First-principles data

Task: estimate the SevenNet-0 (machine-learned potential) result for LiSr2AuO4 [P4/mmm].
Answer: lowest zone-center optical phonon frequency (negative if imaginary) 89.86 1/cm

Q: What does DFT (LDA) give for GeSi [Fmmm] (at 3 gigapascals)?
A: The lowest zone-center optical phonon frequency (negative if imaginary) is 94.04 1/cm.

Task: estimate the DFT-PBEsol result for PdS2V [P-6m2].
Answer: lowest zone-center optical phonon frequency (negative if imaginary) 105.3 1/cm, ρc (phonon-limited, 300 K) 58.73 μΩ·cm, λ 0.428 and electron mean free path at 300 K 6.287 nm

Q: What does DFT-PBEsol give for AuCsS3 [C2/c]?
A: The lowest zone-center optical phonon frequency (negative if imaginary) is 24.73 1/cm, the mean high-frequency relative permittivity is 5.567 and the long-wavelength refractive index n∞ averaged over polarisation directions is 2.359.

Q: What does DFT-PBEsol give for C4MoTi3 [C2/m]?
A: The lowest zone-center optical phonon frequency (negative if imaginary) is 191.6 1/cm.

Q: What does DFT-PBEsol give for AgCoIrNi [Pmm2] (uniaxial strain ε = +0.5% along [010])?
A: The lowest zone-center optical phonon frequency (negative if imaginary) is 106.2 1/cm.

Q: What does DFT-r2SCAN give for CaNiSn [P4/nmm] (constrained to the CaNiGe lattice)?
A: The lowest zone-center optical phonon frequency (negative if imaginary) is 62.87 1/cm.

Task: estimate the DFT-HSE06 result for ZrPo [P63/mmc].
Answer: lowest zone-center optical phonon frequency (negative if imaginary) 78.43 1/cm